Computed values

VWSe2Te2 (space group P-6m2) was studied in HSE06, where its highest spin moment of any atom equals 1.350 μ_B.